DFT results

Calculations on valence-band holes in AsGa3SeTe2 (space group Cm) with HSE06 + SOC yield a thermopower at 900 K for a doping level of 1e+18 cm⁻³ of 618 μV K⁻¹, a thermopower at 900 K for a doping level of 1e+19 cm⁻³ of 422 μV K⁻¹, a thermopower at 900 K for a doping level of 1e+20 cm⁻³ of 238 μV K⁻¹ and a thermopower at 900 K for a doping level of 1e+21 cm⁻³ of 97 μV K⁻¹.

Calculations on Br6Li3Na2Tl (space group C2/m) with HSE06 yield a calculated direct band gap of 4.44 eV, a calculated band gap with SOC of 3.43 eV and a calculated direct gap E_g,dir with spin-orbit coupling included of 4.23 eV.